DFT results

r²SCAN+U gives NaCr3O8 in C2/m a bulk modulus of 45 GPa. r2SCAN gives MnGaAl in Amm2 a bulk modulus of 93 GPa. r2SCAN gives GdCoGa2 in Cmmm a bulk modulus of 94 GPa. r²SCAN+D4 gives Bi4GeSe4 in P-3m1 a bulk modulus of 38 GPa.